DFT results

According to PET-OMat-S (machine-learned potential), tetragonal ScPd₅In₂ (#139) has a cell volume V (Z = 2) of 273.1 Å³.
At the rigid-ion Morse (force field) level, monoclinic ordered Sn₀.₂₅Si₀.₇₅O₂ (#3) (remark: doubtful: it relaxed to a cell whose proportions differ from the given one's by over 8%) shows a unit cell volume (12 atoms) of 114.6 Å³ and a volume per atom of 9.551 Å³.
According to r²SCAN+rVV10, NbNiTe2 (P21/c) has a cell volume V of 364.6 Å³ and a number of atoms in the cell of 16.
According to PBEsol, Al3NiPt (P3m1) has a conventional cell volume (Z = 1) of 73.70 Å³ and a volume per atom of 14.74 Å³.
At the r²SCAN+rVV10 level, beta-SbO₂ (#15) shows a volume of the unit cell (24 atoms) of 303.8 Å³ and a volume per atom of 12.66 Å³.
According to MACE-MPA-0+D3(BJ) (machine-learned potential), tetragonal SnSiC₂ (#115) has a unit cell volume of 51.92 Å³ and a number of formula units Z of 1.
According to MS0, rhombohedral NaLaSe₂ (#166) has a unit cell volume (hexagonal axes) of 340.9 Å³ and a number of formula units Z of 3.
At the LDA level, orthorhombic InGaAlAs₃ (#25) shows a conventional cell volume of 286.7 Å³, a number of atoms in the cell of 12 and a volume per atom of 23.90 Å³.
According to optB86b-vdW, rhombohedral Hg₃Te₂Br₂ (#155) has a volume of the unit cell (hexagonal axes) of 690.7 Å³ and a number of formula units Z of 3.
According to r²SCAN, tetragonal Ru₂Rh₄In₅Ga (#107) has a unit cell volume of 382.8 Å³, a number of formula units Z of 2 and a volume per atom of 15.95 Å³.
At the r²SCAN+D3(BJ) level, monoclinic TiCl₂ (#12) shows a unit cell volume of 234.9 Å³ and a number of formula units Z of 4.
At the r²SCAN level, mixed-valence perovskite CsAuI₃ shows a unit-cell volume (Z = 4) of 856.0 Å³ and a volume per atom of 42.80 Å³.
At the PBEsol level, rhombohedral SrSiF₆ (#148) shows a cell volume (hexagonal axes, 24 atoms) of 410.4 Å³.
At the r²SCAN level, hexagonal Nd₂Ni₁₂As₇ (#174) shows a conventional cell volume of 291.9 Å³, a number of atoms in the cell of 21 and a volume per atom of 13.90 Å³.
At the PBE level, fcc Ni shows a unit-cell volume of 43.50 Å³ and a number of atoms in the cell of 4.
At the PBE+D3(BJ) level, tetragonal ordered GaSb₀.₅As₀.₅ (#99) shows a cell volume V of 87.89 Å³ and a number of atoms in the cell of 4.
According to r²SCAN, BiInTe2 (R-3m) has a volume of the conventional unit cell (hexagonal axes) of 404.9 Å³ and a number of atoms in the cell of 12.
According to PET-OMat-S (machine-learned potential), orthorhombic Rh₂Co₃CuNi₂ (#42) has a conventional cell volume (32 atoms) of 383.0 Å³.
According to PBEsol, tetragonal YPt₂Zn (#123) has a unit cell volume of 68.25 Å³ and a number of formula units Z of 1.
At the PBE level, orthorhombic Au₂Se₃ (#43) shows a cell volume of 978.7 Å³ and a number of formula units Z of 8.
At the PBEsol level, rhombohedral Cd₃SnS₃Te (#160) shows a unit cell volume (hexagonal axes) of 659.2 Å³ and a number of atoms in the cell of 24.
At the r²SCAN level, CoPd2PtSe6 (R-3) shows a cell volume (hexagonal axes, Z = 3) of 584.3 Å³.
At the SevenNet-0+D3(BJ) (machine-learned potential) level, Pb2AlNbO6 (Fm-3m) shows a conventional cell volume (Z = 4) of 491.3 Å³.
According to RPBE, orthorhombic CaZn₃O₄ (#25) has a unit-cell volume (8 atoms) of 112.1 Å³.
At the r²SCAN level, tetragonal RbMnSe₂ (#119) shows a cell volume of 227.3 Å³ and a number of atoms in the cell of 8.
At the PBE level, rock-salt InTe shows a volume of the conventional unit cell of 248.5 Å³, a number of formula units Z of 4 and a volume per atom of 31.06 Å³.
At the r²SCAN+rVV10+SOC level, Pb6STe5 (P-3m1) shows a unit cell volume of 390.1 Å³ and a number of formula units Z of 1.
According to r²SCAN, LaYSc6 (P-6m2) has a cell volume of 220.2 Å³ and a number of formula units Z of 1.
According to r²SCAN, rhombohedral AuInGa₂ (#160) has a cell volume V (hexagonal axes, 12 atoms) of 254.2 Å³.
According to r²SCAN, tetragonal Rb₂MoOCl₅ (#107) has a volume of the unit cell (Z = 2) of 491.5 Å³.
According to r²SCAN, cubic Y₂PdAg (#225) has a volume of the conventional unit cell of 361.3 Å³, a number of atoms in the cell of 16 and a volume per atom of 22.58 Å³.
According to SevenNet-l3i5 (machine-learned potential), tetragonal PdCu₄Au₂ (#115) has a cell volume V of 108.2 Å³ and a number of formula units Z of 1.